First-principles data

| Crystal | Space group | System | Theory | Remark | Result |
|---|---|---|---|---|---|
| rhombohedral Cu₃VTeS₃ | R3m | holes in the valence band | HSE06 + SOC | - | highest power factor over relaxation time (300 K) 6.0 ×10¹⁰ W/(m K² s); highest power factor over relaxation time (600 K) 20 ×10¹⁰ W/(m K² s); highest power factor over relaxation time (900 K) 36 ×10¹⁰ W/(m K² s) |
| rhombohedral Zr₃N₂ | R-3m | at 1.5 GPa | DFT (r2SCAN) | doubtful: the average over energy may be far from the value at the Fermi level itself, and can even change the other way | density of states within about 0.2 eV of the Fermi level 0.425 states/eV per atom |